Calculated properties

4H-SnS2 in P63mc, electrons; HSE06 + SOC; max. power factor/τ (Seebeck magnitude ≥ 100 μV/K, T = 600 K): 28 ×10¹⁰ W/(m K² s)
tetragonal Zr2TiPd4Sb4 in I-42m, mobile electrons; r2SCAN + SOC (remark: The undoped crystal's own electrons and holes change the coefficient by 10 μV/K or more up to 10¹⁸ per cm³ at 600 K and up to 10¹⁹ at 900 K, and the second set's often at heavier doping and lower temperature too. Those values hang on the gap, and on giving electrons and holes the same relaxation time. HSE06 gives these bands a gap of 0.79 eV); maximum S²σ/τ at 300 K: 16 ×10¹⁰ W/(m K² s); maximum S²σ/τ at 600 K: 42 ×10¹⁰ W/(m K² s); maximum S²σ/τ at 900 K: 62 ×10¹⁰ W/(m K² s)
tetragonal Ba2AgCuS2F2 in P-4m2, p-type conduction; r2SCAN + SOC; maximum S²σ/τ at 300 K: 13 ×10¹⁰ W/(m K² s); maximum S²σ/τ at 600 K: 23 ×10¹⁰ W/(m K² s); maximum S²σ/τ at 900 K: 29 ×10¹⁰ W/(m K² s)
monoclinic AsP3 in Cm, mobile electrons; HSE06 + SOC; maximum S²σ/τ at 300 K: 19 ×10¹⁰ W/(m K² s); maximum S²σ/τ at 600 K: 60 ×10¹⁰ W/(m K² s); maximum S²σ/τ at 900 K: 110 ×10¹⁰ W/(m K² s)
tetragonal In2MoO6 in P4_2/mnm, mobile electrons; r2SCAN + SOC; maximum S²σ/τ at 300 K: 3.9 ×10¹⁰ W/(m K² s); maximum S²σ/τ at 600 K: 11 ×10¹⁰ W/(m K² s); maximum S²σ/τ at 900 K: 19 ×10¹⁰ W/(m K² s)
monoclinic Cu2HfSe3 in C2/m, p-type conduction; r2SCAN + SOC (remark: The undoped crystal's own electrons and holes change the coefficient by 10 μV/K or more up to 10¹⁸ per cm³ at 600 K and up to 10¹⁹ at 900 K, and the second set's often at heavier doping and lower temperature too. Those values, of which some even have their sign reversed, hang on the gap, and on giving electrons and holes the same relaxation time. r2SCAN usually makes a gap too narrow); maximum S²σ/τ at 300 K: 8.9 ×10¹⁰ W/(m K² s); maximum S²σ/τ at 600 K: 25 ×10¹⁰ W/(m K² s); maximum S²σ/τ at 900 K: 39 ×10¹⁰ W/(m K² s)
elpasolite Cs2KYF6, mobile electrons; r2SCAN + SOC; maximum S²σ/τ at 300 K: 2.9 ×10¹⁰ W/(m K² s); maximum S²σ/τ at 600 K: 8.0 ×10¹⁰ W/(m K² s); maximum S²σ/τ at 900 K: 14 ×10¹⁰ W/(m K² s)
high-pressure clinoenstatite (MgSiO3) in C2/c, mobile electrons; HSE06 + SOC; maximum S²σ/τ at 300 K: 2.7 ×10¹⁰ W/(m K² s); maximum S²σ/τ at 600 K: 7.5 ×10¹⁰ W/(m K² s); maximum S²σ/τ at 900 K: 14 ×10¹⁰ W/(m K² s)
B3 AlAs, mobile electrons; r2SCAN + SOC; max. power factor/τ (Seebeck magnitude ≥ 100 μV/K, T = 900 K): 46 ×10¹⁰ W/(m K² s)
monoclinic AgBO2 in C2/c, p-type conduction; r2SCAN + SOC; maximum S²σ/τ at 300 K: 12 ×10¹⁰ W/(m K² s); maximum S²σ/τ at 600 K: 29 ×10¹⁰ W/(m K² s); maximum S²σ/τ at 900 K: 39 ×10¹⁰ W/(m K² s)
hexagonal HfS2 in P6_3/mmc, p-type conduction; HSE06 + SOC; maximum S²σ/τ at 300 K: 26 ×10¹⁰ W/(m K² s); maximum S²σ/τ at 600 K: 50 ×10¹⁰ W/(m K² s); maximum S²σ/τ at 900 K: 70 ×10¹⁰ W/(m K² s)
chalcopyrite InGaP2 in I-42d, mobile electrons; HSE06 + SOC; maximum S²σ/τ at 300 K: 23 ×10¹⁰ W/(m K² s); maximum S²σ/τ at 600 K: 72 ×10¹⁰ W/(m K² s); maximum S²σ/τ at 900 K: 130 ×10¹⁰ W/(m K² s)
beta-BaZn2As2 in I4/mmm, electrons; HSE06 + SOC; max. power factor/τ (Seebeck magnitude ≥ 100 μV/K, T = 900 K): 15 ×10¹⁰ W/(m K² s)
orthorhombic MgP2 in Cmce, p-type conduction; r2SCAN + SOC (remark: The undoped crystal's own electrons and holes change the coefficient by 10 μV/K or more up to 10¹⁸ per cm³ at 900 K, and the second set's often at heavier doping and lower temperature too. Those values hang on the gap, and on giving electrons and holes the same relaxation time. r2SCAN usually makes a gap too narrow. HSE06 gives these bands a gap of 1.30 eV); maximum S²σ/τ at 300 K: 5.3 ×10¹⁰ W/(m K² s)
monoclinic SnSi2O6 in C2/c, p-type conduction; r2SCAN + SOC; maximum S²σ/τ at 300 K: 14 ×10¹⁰ W/(m K² s); maximum S²σ/τ at 600 K: 22 ×10¹⁰ W/(m K² s); maximum S²σ/τ at 900 K: 24 ×10¹⁰ W/(m K² s)
stannite-type Cu2ZnSiTe4, p-type conduction; HSE06 + SOC; maximum S²σ/τ at 300 K: 5.1 ×10¹⁰ W/(m K² s); maximum S²σ/τ at 600 K: 17 ×10¹⁰ W/(m K² s); maximum S²σ/τ at 900 K: 37 ×10¹⁰ W/(m K² s)
rhombohedral CaHgO2 in R-3m, p-type conduction; r2SCAN + SOC; maximum S²σ/τ at 300 K: 10 ×10¹⁰ W/(m K² s); maximum S²σ/τ at 600 K: 33 ×10¹⁰ W/(m K² s); maximum S²σ/τ at 900 K: 53 ×10¹⁰ W/(m K² s)
orthorhombic SrLa4Al4TiO15 in Cmmm, mobile electrons; HSE06 + SOC; maximum S²σ/τ at 300 K: 12 ×10¹⁰ W/(m K² s); maximum S²σ/τ at 600 K: 23 ×10¹⁰ W/(m K² s); maximum S²σ/τ at 900 K: 31 ×10¹⁰ W/(m K² s)
tetragonal Hf3SiO8 in I-42m, p-type conduction; HSE06 + SOC; maximum S²σ/τ at 300 K: 24 ×10¹⁰ W/(m K² s); maximum S²σ/τ at 600 K: 44 ×10¹⁰ W/(m K² s); maximum S²σ/τ at 900 K: 48 ×10¹⁰ W/(m K² s)
trigonal La6ZnGe2S14 in P3, mobile electrons; r2SCAN + SOC; maximum S²σ/τ at 300 K: 7.8 ×10¹⁰ W/(m K² s); maximum S²σ/τ at 600 K: 16 ×10¹⁰ W/(m K² s)
tetragonal BaZrN2 in P4/nmm, p-type conduction; r2SCAN + SOC; max. power factor/τ (Seebeck magnitude ≥ 100 μV/K, T = 300 K): 19 ×10¹⁰ W/(m K² s)
monoclinic Sr2IrNbO6 in C2/m, p-type conduction; HSE06 + SOC; maximum S²σ/τ at 300 K: 20 ×10¹⁰ W/(m K² s); maximum S²σ/τ at 600 K: 35 ×10¹⁰ W/(m K² s); maximum S²σ/τ at 900 K: 42 ×10¹⁰ W/(m K² s)
hexagonal BaReH9 in P6_3/mmc, mobile electrons; r2SCAN + SOC; maximum S²σ/τ at 900 K: 33 ×10¹⁰ W/(m K² s)
monoclinic Ag2ZnSiO4 in Pc, mobile electrons; HSE06 + SOC; maximum S²σ/τ at 300 K: 2.5 ×10¹⁰ W/(m K² s); maximum S²σ/τ at 600 K: 7.0 ×10¹⁰ W/(m K² s); maximum S²σ/τ at 900 K: 13 ×10¹⁰ W/(m K² s)